First-principles data

Within r2SCAN, SrMgAgGa2 (Imm2) is found to have a ΔE_hull of 69 meV per atom, a cohesive energy Ec of 2.79 eV atom⁻¹, a total DOS at the Fermi energy of 0.42 per eV per atom, an unrenormalised electronic heat capacity coefficient of 4.95 mJ/(mol K²) and a volumetric mass density of 5.31 g/cc. CaYZn10 (Pmmm) was studied in r2SCAN, where its ΔE_hull equals 0.0 meV per atom, its cohesive energy Ec equals 2.05 eV atom⁻¹, its total DOS at the Fermi energy equals 0.30 per eV per atom, its unrenormalised electronic heat capacity coefficient equals 8.4 mJ/(mol K²) and its volumetric mass density equals 6.46 g/cc.